First-principles data

Calculations on F-43m BN(110) on Im-3m Mo(110) with r2SCAN+rVV10 (remark: an idealized interface; this method failed its lab check) yield an ion-relaxed inverse interfacial capacitance Ci⁻¹ of -1.7 m²/F and an interface contribution to EOT (relaxed ions) of -0.6 Å.
Calculations on a Si3N4 (0001) (P63/m)/CoSi2 (111) (Fm-3m) stack with r2SCAN+rVV10 (remark: an idealized interface; this method failed its lab check) yield an ion-relaxed inverse interfacial capacitance Ci⁻¹ of 0.4 m²/F and an interface contribution to EOT (relaxed ions) of 0.1 Å.
Calculations on P21/c La2Si2O7(001) on P42/mnm RuO2(101) with r2SCAN+rVV10 (remark: an idealized interface; this method failed its lab check) yield an ion-relaxed inverse interfacial capacitance Ci⁻¹ of 3.5 m²/F and an interface contribution to EOT (relaxed ions) of 1.2 Å.
With r2SCAN+rVV10, we obtain for a BaF2 (111) (Fm-3m)/Ag (111) (Fm-3m) stack (remark: an idealized interface; this method failed its lab check) an ion-relaxed inverse interfacial capacitance Ci⁻¹ of -0.6 m²/F and an interface contribution to EOT (relaxed ions) of -0.2 Å.
Calculations on a HfO2 (210) (Pca21)/Pt (111) (Fm-3m) stack with r2SCAN+rVV10 (remark: an idealized interface; this method failed its lab check) yield an ion-relaxed inverse interfacial capacitance Ci⁻¹ of 0.7 m²/F and an interface contribution to EOT (relaxed ions) of 0.2 Å.
With r2SCAN+rVV10, we obtain for a Nb2O5 (100) (C2/c)/MoO2 (101) (P42/mnm) stack (remark: it rests on a soft mode; an idealized interface; this method failed its lab check) an ion-relaxed inverse interfacial capacitance Ci⁻¹ of 0.8 m²/F and an interface contribution to EOT (relaxed ions) of 0.3 Å.